{"formula": "Lu3GaO6", "sg": "Cmc21", "xc": "PBE", "energy of formation [eV/atom]": -3.09}
{"formula": "rhombohedral Na2TiBr6", "sg": "#148", "xc": "r2SCAN+rVV10", "energy of formation [eV/atom]": -1.53}
{"formula": "orthorhombic HeCs2SiF6", "sg": "#71", "xc": "r2SCAN0", "energy of formation [eV/atom]": -3.11}
{"formula": "CsCl-type ruthenium monosilicide", "sg": "#221", "measured": "RuSi (phase not stated): formation enthalpy = -15.9 kcal/mol, or -0.345 eV/atom (298 K)", "xc": "PBE", "energy of formation [eV/atom]": -0.62}
{"formula": "rhombohedral Ba2NCl", "sg": "#166", "xc": "r2SCAN", "energy of formation [eV/atom]": -1.61}
{"formula": "rhombohedral Ba14Er5NbO24", "sg": "#148", "xc": "HSE06", "energy of formation [eV/atom]": -2.96}
{"formula": "hexagonal Ta2CS", "sg": "#194", "xc": "r2SCAN", "energy of formation [eV/atom]": -0.81}
{"formula": "BaNb2O5", "sg": "Cmmm", "xc": "r2SCAN", "energy of formation [eV/atom]": -3.00}
{"formula": "tetragonal LaVGe", "sg": "#139", "xc": "r2SCAN", "energy of formation [eV/atom]": -0.59}
{"formula": "trigonal CdHfCl6", "sg": "#163", "xc": "HSE06+D3", "energy of formation [eV/atom]": -1.78}
{"formula": "Pt2CuGe3", "sg": "P-4m2", "xc": "r2SCAN", "energy of formation [eV/atom]": -0.23}
{"formula": "hexagonal Hf2Mo3Ge", "sg": "#194", "xc": "r2SCAN", "energy of formation [eV/atom]": -0.30}
{"formula": "Cs4PbO3", "sg": "P21", "xc": "r2SCAN+rVV10", "energy of formation [eV/atom]": -1.36}
{"formula": "monoclinic NbO2I", "sg": "#11", "xc": "optB86b-vdW", "energy of formation [eV/atom]": -2.12}
{"formula": "orthorhombic LuInGa2O6", "sg": "#33", "xc": "r2SCAN", "energy of formation [eV/atom]": -2.45}
{"formula": "monoclinic Ca3Cu7Al2", "sg": "#12", "case": "ISPIN = 1", "xc": "r2SCAN", "energy of formation [eV/atom]": -0.19}